DFT results

Pt6CoFe3 in #11; r2SCAN; formation energy from the elements -0.3 eV/atom
InTiIr2 in #123; r2SCAN; formation energy from the elements -0.6 eV/atom
Ir2NiCo2 in #2; r2SCAN; formation energy from the elements 0.0 eV/atom
IrSrBa2 in #71; r2SCAN+rVV10; formation energy from the elements -0.2 eV/atom
PtK4 in #166; r2SCAN+rVV10; formation energy from the elements 0.1 eV/atom
MoTa5N6 in #174; HSE06; formation energy from the elements -1.1 eV/atom
Hg2CuBSe2S2 in #81, 2 + 2 superlattice; MACE-MPA-0+D3(BJ) (machine-learned potential); formation energy from the elements -0.2 eV/atom
AgNa2Sb in #63; r2SCAN; formation energy from the elements -0.5 eV/atom